1. MnIn₂Ti₂S₆ (C2/m): r²SCAN modulus of the indium nuclear quadrupole coupling e²Qq/h 72.5 MHz, highest nuclear quadrupole resonance frequency of indium 12.0 MHz, electric field gradient (EFG) Vzz at titanium nuclei -1.36 ×10²¹ V/m², EFG asymmetry parameter η at the Ti site 0.82, modulus of the titanium nuclear quadrupole coupling e²Qq/h 8.09 MHz, highest nuclear quadrupole resonance frequency of titanium 1.61 MHz
2. Hf₃Ni₄Bi₂Sb₂ (I-42m): r²SCAN modulus of the bismuth nuclear quadrupole coupling e²Qq/h 183 MHz, highest nuclear quadrupole resonance frequency of bismuth 30.4 MHz, electric field gradient (EFG) Vzz at antimony nuclei -7.41 ×10²¹ V/m², EFG asymmetry parameter η at the Sb site 0.38, modulus of the antimony nuclear quadrupole coupling e²Qq/h 97.3 MHz, highest nuclear quadrupole resonance frequency of antimony 28.4 MHz
3. CsRb₂TlCl₆ (R-3): r²SCAN+rVV10 modulus of the rubidium nuclear quadrupole coupling e²Qq/h 7.73 MHz, highest nuclear quadrupole resonance frequency of rubidium 3.86 MHz, electric field gradient (EFG) Vzz at thallium nuclei 0.194 ×10²¹ V/m², EFG asymmetry parameter η at the Tl site 0.00, electric field gradient (EFG) Vzz at chlorine nuclei 12.9 ×10²¹ V/m², EFG asymmetry parameter η at the Cl site 0.08
4. VOI (Pmmn): r²SCAN+U+rVV10 modulus of the oxygen nuclear quadrupole coupling e²Qq/h 0.985 MHz, highest nuclear quadrupole resonance frequency of oxygen 0.279 MHz, electric field gradient (EFG) Vzz at iodine nuclei -21.3 ×10²¹ V/m², EFG asymmetry parameter η at the I site 0.22, modulus of the iodine nuclear quadrupole coupling e²Qq/h 355 MHz, highest nuclear quadrupole resonance frequency of iodine 105 MHz
5. Zr₂Co₂In (Cmmm): r²SCAN modulus of the cobalt nuclear quadrupole coupling e²Qq/h 36.9 MHz, highest nuclear quadrupole resonance frequency of cobalt 7.79 MHz, electric field gradient (EFG) Vzz at indium nuclei -15.5 ×10²¹ V/m², EFG asymmetry parameter η at the In site 0.24, modulus of the indium nuclear quadrupole coupling e²Qq/h 290 MHz, highest nuclear quadrupole resonance frequency of indium 48.1 MHz
6. LaCuP₂ (Fmm2): r²SCAN modulus of the copper nuclear quadrupole coupling e²Qq/h 3.64 MHz, highest nuclear quadrupole resonance frequency of copper 1.83 MHz
7. C₁₄H₁₃BN₆ORuS (P-1): r²SCAN+rVV10 modulus of the boron nuclear quadrupole coupling e²Qq/h 1.37 MHz, highest nuclear quadrupole resonance frequency of boron 0.685 MHz, electric field gradient (EFG) Vzz at oxygen nuclei 0.62 ×10²¹ V/m², EFG asymmetry parameter η at the O site 0.62, modulus of the oxygen nuclear quadrupole coupling e²Qq/h 0.382 MHz, highest nuclear quadrupole resonance frequency of oxygen 0.108 MHz
8. Ga2CrVO6 (R3): r²SCAN+U modulus of the vanadium nuclear quadrupole coupling e²Qq/h 11.3 MHz, highest nuclear quadrupole resonance frequency of vanadium 2.43 MHz